Calculations on LaNi₂Pd₃ (P6/mmm, hexagonal) with HSE yield a computed Eg of 0.00 eV. With r²SCAN+rVV10, we obtain for a Cu₂GeTe₃ (010)/TiN (100) junction a separation work of 0.746 J/m^2, a shortest distance across the interface of 2.01 Å and a contact potential difference of 2.00 eV. With r²SCAN + SOC, we obtain for positive charge carriers (holes) in Cs₃H₅Pt (P4/mbm, tetragonal) a Seebeck coefficient α for a doping density of 1e+18/cm³ at 300 K of 458 uV/K, a Seebeck coefficient α for a doping density of 1e+19/cm³ at 300 K of 264 uV/K, a Seebeck coefficient α for a doping density of 1e+20/cm³ at 300 K of 100 uV/K and a Seebeck coefficient α for a doping density of 1e+21/cm³ at 300 K of 27 uV/K. With r²SCAN, we obtain for ordered Mg₀.₅Zn₀.₅Ag (I-4m2, tetragonal) a Drude plasma frequency of 7.29 eV, a root-mean-square Fermi velocity of 12.6 ×10⁵ m/s, a product of resistivity and mean free path of 12.2 ×10⁻¹⁶ Ω m², a ħω_p,min of 5.79 eV, a maximum plasma frequency of 7.94 eV and a ρλ product along the best axis of 10.8 ×10⁻¹⁶ Ω m². With r²SCAN, we obtain for YMgPt4Al2 (R-3m) an incompressibility of 138 GPa. Calculations on Na₅O₆U (C2/m, monoclinic) with r²SCAN yield a NN U–O separation of 2.04 Å and a NN Na–O separation of 2.33 Å. Calculations on a disordered solid solution of Mo₀.₉₄₉Sn₀.₀₅₁S₂ (R3m, rhombohedral) with r²SCAN+rVV10 yield a ΔEf of -0.91 eV/atom. Calculations on ErNa₃O₈V₂ (P2₁/c, monoclinic) with r²SCAN (remark: has imaginary modes; without LO-TO splitting) yield an ω_max(Γ) of 959 1/cm. With r²SCAN+rVV10, we obtain for Cl₅Cs₃Cu (Ibam, orthorhombic) an electron effective mass along the c axis of 39 m₀. With r²SCAN, we obtain for CoGaGe (P4/nmm, tetragonal) a root-mean-square displacement of Co along one axis at 298 K of 0.072 Å, a root-mean-square displacement of Ga along one axis at 298 K of 0.076 Å and a root-mean-square displacement of Ge along one axis at 298 K of 0.070 Å. Calculations on Cu3InO6 (Cmmm) with spin-polarised G₀W₀@HSE06 (with r²SCAN+U's spin-orbit coupling added) yield an energy separation between spin-up and spin-down conduction band minima from one-shot GW on HSE06 with spin-orbit interaction of 0.00 eV, a fundamental gap from one-shot GW on top of HSE06 including spin–orbit effects of 2.16 eV and an offset of the lowest unoccupied d level above the conduction band edge from HSE06-based G₀W₀ including spin-orbit coupling of 0.00 eV. Calculations on AgRaS₃Yb (C2/m, monoclinic) with r²SCAN yield a ρλ product along the least favorable axis of 116 ×10⁻¹⁶ Ω m² and a spin polarization of the current of -62 %. With r²SCAN + SOC, we obtain for ordered Rb₂Se₀.₈S₀.₂ (I4/m, tetragonal) a r2SCAN+SOC band gap of 2.21 eV. With r²SCAN+rVV10, we obtain for a Bi₂Se₃ (0001)/Te₂O₅ (001) junction a separation work of 0.222 J/m^2, a shortest distance across the interface of 3.01 Å and an interface dipole (ID) of -0.155 eV. Calculations on CaSiP2 (C2/c) with r²SCAN yield a computed Eg of 1.22 eV. Calculations on ZnSnP2 (P-4m2) with HSE06 + SOC yield an intrinsic S at T = 600 K (DOS scattering model) of -944 uV/K and an intrinsic S at T = 900 K (DOS scattering model) of -648 uV/K.